First-principles data

compound  system  method  remark  result
a-Al3NO3  Si(Al)  HSE06  this method missed its lab check in oxides; a learned potential made the glass  site-to-site standard deviation of the vertical transition level (0 → +1) relative to the valence band maximum 0.48 eV; site-to-site standard deviation of the vertical transition level (-1 → 0) relative to the valence band maximum 0.68 eV
a-Al2MgO4  Te(Al)  HSE06  this method missed its lab check; a learned potential made the glass; often inside a band  site-to-site standard deviation of the vertical transition level (+2 → +3) relative to the valence band maximum 0.56 eV; site-to-site standard deviation of the vertical transition level (+1 → +2) relative to the valence band maximum 0.16 eV; site-to-site standard deviation of the vertical transition level (+1 → 0) relative to the valence band maximum 0.23 eV
amorphous TiO2  Ir on Ti's site  HSE06  this method missed its lab check; a learned potential made the glass  site-to-site standard deviation of the vertical transition level (+1 → 0) relative to the valence band maximum 0.28 eV; site-to-site standard deviation of the vertical transition level (0 → +1) relative to the valence band maximum 0.10 eV; site-to-site standard deviation of the vertical transition level (0 → -1) relative to the valence band maximum 0.27 eV; site-to-site standard deviation of the vertical transition level (-1 → 0) relative to the valence band maximum 0.17 eV; site-to-site standard deviation of the vertical transition level (-2 → -1) relative to the valence band maximum 0.37 eV; site-to-site standard deviation of the vertical transition level (-3 → -2) relative to the valence band maximum 0.24 eV
a-Zr2Al2O7  N(i)  HSE06  this method missed its lab check; a learned potential made the glass  site-to-site standard deviation of the vertical transition level (0 → +1) relative to the valence band maximum 0.40 eV; site-to-site standard deviation of the vertical transition level (0 → -1) relative to the valence band maximum 0.44 eV; site-to-site standard deviation of the vertical transition level (-1 → 0) relative to the valence band maximum 0.21 eV; site-to-site standard deviation of the vertical transition level (-2 → -1) relative to the valence band maximum 0.19 eV; site-to-site standard deviation of the vertical transition level (-2 → -3) relative to the valence band maximum 0.10 eV; site-to-site standard deviation of the vertical transition level (-3 → -2) relative to the valence band maximum 0.34 eV
a-GeO2  F(O)  HSE06  this method missed its lab check; a learned potential made the glass  site-to-site standard deviation of the vertical transition level (0 → +1) relative to the valence band maximum 0.52 eV
a-ZrO2  Sc(Zr)  HSE06  this method missed its lab check; a learned potential made the glass  site-to-site standard deviation of the vertical transition level (0 → -1) relative to the valence band maximum 0.27 eV
a-Ta2O5  H(i)  HSE06  this method missed its lab check; a learned potential made the glass; only 6 of 12 sites gave a value  site-to-site standard deviation of the vertical transition level (0 → +1) relative to the valence band maximum 0.25 eV
a-La2Si2O7  Ni(Si)  HSE06  this method missed its lab check; a learned potential made the glass  site-to-site standard deviation of the vertical transition level (-1 → 0) relative to the valence band maximum 0.23 eV; site-to-site standard deviation of the vertical transition level (-1 → -2) relative to the valence band maximum 0.36 eV; site-to-site standard deviation of the vertical transition level (-2 → -1) relative to the valence band maximum 0.41 eV; site-to-site standard deviation of the vertical transition level (-3 → -2) relative to the valence band maximum 0.24 eV